{"compound": "PtTe", "space_group": "R-3m", "system": "(0001) face, slab: large", "method": "learned potential, on a structure that it relaxed and DFT didn't", "O adsorption energy from a machine-learned potential (geometry optimized with that potential, not DFT) [eV]": 2.42, "OH adsorption energy from a machine learning potential (structure relaxed with that potential, not DFT) [eV]": 1.00, "CH3 adsorption energy from a machine learning potential (structure relaxed with that potential, not DFT) [eV]": 0.97}
{"compound": "Mn2Co21B6", "space_group": "Fm-3m", "system": "(111) face, slab: large", "method": "learned potential, on a structure that it relaxed and DFT didn't", "O adsorption energy from a machine-learned potential (geometry optimized with that potential, not DFT) [eV]": -0.76}